DFT results

| Formula | Symmetry | Functional | Electron effective mass [mₑ] |
|---|---|---|---|
| Cd1 K2 O6 Pt2 | C2/m, no. 12 | DFT (r2SCAN) | 1.90 |